According to HSE06 hybrid DFT, Sn4Tl4Ca4LiNa3 [No. 215] has a unit cell volume of 442.2 Å³ and a number of formula units Z of 1.

At the SevenNet-0 (machine-learned potential) level, In2ZnSiO6 [No. 123] shows a unit cell volume of 106.1 Å³ and a number of atoms in the cell of 10.

At the PET-OMat-S (machine-learned potential) level, Ru2Fe [No. 11] shows a unit cell volume (6 atoms) of 76.43 Å³.

At the GFN1-xTB (tight binding) level, HfSi2N4 [Pm] shows a unit cell volume of 180.6 Å³ and a number of formula units Z of 2.

According to DFT (PBEsol), LiAgIn2Se4 [I-4] has a unit cell volume (16 atoms) of 424.6 Å³.

According to r2SCAN meta-GGA, KNbO3 (potassium niobate) [No. 221] has a unit cell volume (Z = 1) of 63.80 Å³ and a volume per atom of 12.76 Å³.

According to r2SCAN meta-GGA, Bi4Ge5IrO18 [Pm] has a unit cell volume of 414.7 Å³ and a number of formula units Z of 1.

According to mBEEF, LiNbOsSn [F-43m] has a unit cell volume (Z = 4) of 246.6 Å³.

According to DFT (PBE), Lu2W3O12 (lutetium tungstate) [No. 115] has a unit cell volume of 408.9 Å³, a number of formula units Z of 1 and a volume per atom of 24.05 Å³.

At the HSE06 hybrid DFT level, Sr4SnO6 [R-3c] shows a unit cell volume (hexagonal axes) of 1019 Å³ and a number of formula units Z of 6.

At the r2SCAN meta-GGA level, RuNi3Sc2 [No. 166] shows a unit cell volume (hexagonal axes, 18 atoms) of 253.3 Å³.

At the r2SCAN meta-GGA level, CrSrSiO4 [No. 15] shows a unit cell volume of 376.9 Å³, a number of atoms in the cell of 28 and a volume per atom of 13.46 Å³.